* Ta3BS (Cmcm), (010) surface: r2SCAN+rVV10 surface energy 0.34 J/m2
* MnCoPtNi (Pmm2), (110) facet, 4.3-Å-thick slab: GGA-PBEsol surface energy 2.05 J/m2
* Mg₂Pt₃O₈ (R3̄m), (0001) facet, 14.5-Å-thick slab: GGA-PBEsol surface energy 0.70 J/m2
* CaAlGeH (P3m1), (0001) facet: r2SCAN+rVV10 surface energy 0.90 J/m2
* tantala (Ta₂O₅) (Cmmm), (010) facet, 6.5-Å-thick slab: MACE-MPA-0 (machine-learned potential) surface energy 0.70 J/m2
* LiBa₂ScSi₂ (P4̄m2), (001) facet: r2SCAN+rVV10 surface energy 0.40 J/m2
* SrFe2O3 (Cmmm), (100) surface, 7.7 Å film: MACE-MPA-0 (machine-learned potential) surface energy 0.85 J/m2
* GeSi₂N₄ (P2₁/m), (010) facet, 6.0-Å-thick slab: revTPSS (remark: doubtful: it includes the strain energy of another functional's geometry) surface energy 2.42 J/m2